Simulation summary

| compound | space group | case | method | remark | calculated smallest direct gap [eV] | measured |
|---|---|---|---|---|---|---|
| Sn4Pt3PdTi4 | P-43m | [110]–[001] shear strain: +2.25% | DFT-r2SCAN | - | 0.773 | - |
| ordered In0.75Ga0.25Te0.5Se0.5 | C2 | - | DFT-r2SCAN | - | 0.524 | - |
| perovskite potassium magnesium trifluoride | - | at a pressure of 9 GPa | DFT-PBE | - | 7.937 | - |
| ZnBeSeTe | P3m1 | - | HSE06+D3(BJ) | - | 2.417 | - |
| PtHfSe3Te | P3m1 | -2% biaxial strain parallel to (0001) | optB88-vdW | doubtful: the gap is so narrow that the bands may be crossed or inverted | 0.959 | - |
| AlTaO4 | I41md | - | DFT-r2SCAN | - | 3.151 | - |
| 2H-tin(IV) sulfide | - | two-dimensional crystal, 2 layers thick | HSE06@PBE | - | 2.530 | bulk SnS2 (CdI2 type (C6), P-3m1): smallest direct gap = 2.88 eV (direct transition, optical absorption) |
| GeSi3 | P21/m | - | SCAN | - | 0.552 | - |